Simulation summary

Rb$_4$Mn$_3$Cl$_{12}$ (space group Cmmm, No. 65) / DFT (PBE) / magnetic moment: 0.00 μB/atom
RbLaTe$_4$ (space group P4/nbm, No. 125) / r²SCAN+rVV10 / magnetic moment: 0.00 μB/atom
Na$_3$PO$_4$ (tribasic sodium phosphate) (space group Cmcm, No. 63) / r²SCAN+rVV10 / magnetic moment: 0.00 μB/atom
Na$_2$Cr$_2$O$_7$ (disodium dichromate) (space group P-31m, No. 162) / DFT (PBE) / magnetic moment: 0.00 μB/atom
AgF3 (space group Cmmm) / DFT (PBE) / magnetic moment: 0.00 μB/atom
CsK2FeF6 (space group F-43m) / r²SCAN+U (remark: the magnetic order is undecided) / magnetic moment: 0.50 μB/atom
L12 Pt$_3$Ge / DFT (r2SCAN) / magnetic moment: 0.00 μB/atom
Fe(OH)2 (space group P-3m1) / DFT (r2SCAN) / magnetic moment: 0.00 μB/atom
Ca$_2$TiS$_4$ (space group Pnma, No. 62) / r²SCAN+rVV10 / magnetic moment: 0.00 μB/atom
TaMoS$_4$ (space group Cm, No. 8) / DFT (r2SCAN) / magnetic moment: 0.00 μB/atom
L21 Ru$_2$FeSn / r²SCAN+rVV10 / magnetic moment: 1.08 μB/atom [observed: saturation moment per atom 0.825 μB (Heusler, 77 K, in a field of 7 kOe)]
TlPbLuF6 (space group P-6) / hybrid DFT (HSE06) / magnetic moment: 0.00 μB/atom